| crystal | space group | system | theory | remark | result |
|---|---|---|---|---|---|
| L12 TiAl$_3$ | - | (110)-oriented surface, 2 Al termination above TiAl | r2SCAN | - | work function 4.1 eV |
| Fe$_3$Pd | P4/mmm, #123 | - | r²SCAN+SOC | - | orbital moments (spins along [110], Pd) 0.039 μB |
| Ba$_2$Cd$_2$Au$_4$ZnAg | C222, #21 | - | PBEsol | without LO-TO splitting | highest zone-center phonon 146 cm⁻¹ |
| Zr$_5$GeSb$_3$ | P6$_3$/mcm, #193 | - | r2SCAN | - | phonon energy below which half of the resistivity at 77 K lies 15 meV |